Calculated properties

## Ti5Nb4Ir [No. 123]
r²SCAN results
cell volume (10 atoms): 168.1 Å³

## C14H16Ag2N6O8 [No. 2]
r2SCAN+D3(BJ) results
cell volume: 450.3 Å³
number of atoms in the cell: 46

## Nb4V2Ga3N3 [C2/c]
r²SCAN results
cell volume (48 atoms): 639.8 Å³

## NiAs-type MoN [P63/mmc]
PET-MAD-S 1.6 (machine-learned potential) results
cell volume: 39.98 Å³
number of atoms in the cell: 4
volume per atom: 9.996 Å³

## Rb2Li3AlSe4 [No. 21]
HSEsol results
cell volume: 485.4 Å³
number of formula units Z: 2
volume per atom: 24.27 Å³

## CoFeNi6 [No. 65]
SevenNet-0 (machine-learned potential) results
cell volume: 350.0 Å³
number of formula units Z: 4
volume per atom: 10.94 Å³

## YInI4 [C2/m]
r2SCAN+rVV10 results
cell volume (12 atoms): 511.1 Å³

## VCuZn2Ga2 [No. 123]
r²SCAN results
cell volume: 164.0 Å³
number of atoms in the cell: 12

## SrCaMn2O6 [P312]
r2SCAN+U results
cell volume: 134.1 Å³
number of formula units Z: 1

## Sr4OsO6Cl [No. 123]
r2SCAN+rVV10 results
cell volume (Z = 1): 220.0 Å³
volume per atom: 18.33 Å³

## CuAsTe [No. 31]
r²SCAN results
cell volume: 128.4 Å³
number of atoms in the cell: 6
volume per atom: 21.40 Å³

## LaY3NiTe4 [R3m]
r²SCAN results
cell volume (hexagonal axes): 750.6 Å³
number of formula units Z: 3

## InGaAl2O6 [No. 146]
MACE-MPA-0 (machine-learned potential) results
cell volume (hexagonal axes, 30 atoms): 299.2 Å³

## TiSi3O8 [No. 21]
GGA-PBEsol results
cell volume: 223.8 Å³
number of atoms in the cell: 24

## ZnN6 [No. 5]
HSE results
cell volume (28 atoms): 421.4 Å³

## NbCuCo4 [F-43m]
SOGGA results
cell volume: 274.6 Å³
number of atoms in the cell: 24

## LuCl3 [No. 176]
r²SCAN results
cell volume: 211.1 Å³
number of formula units Z: 2

## BaPd2Ag4 [No. 139]
r²SCAN results
cell volume: 280.1 Å³
number of formula units Z: 2

## HgZn4STe4 [No. 8]
GGA-PBEsol results
cell volume: 547.9 Å³
number of formula units Z: 2

## Al4SiO8 [No. 12]
r²SCAN results
cell volume (Z = 2): 247.0 Å³
volume per atom: 9.500 Å³

## Nd3Ru4Ge13 [No. 223]
r²SCAN results
cell volume (40 atoms): 752.0 Å³
volume per atom: 18.80 Å³

## V2WTi [No. 225]
GGA-PBEsol results
cell volume: 229.0 Å³
number of atoms in the cell: 16

## TaS4 [P4/mcc]
vdW-DF-C09 results
cell volume (10 atoms): 181.7 Å³

## Li4Cu7S7 [P3m1]
r²SCAN results
cell volume (18 atoms): 278.3 Å³